Computed values

According to linear response in r²SCAN, TcZr8 (space group R-3, #148) (spin-orbit: if heavy) has a total EPC strength of 1.68.